Calculations on La4AsN3 in Pm-3m with GGA-PBE yield a unit cell volume (8 atoms) of 174.3 Å³.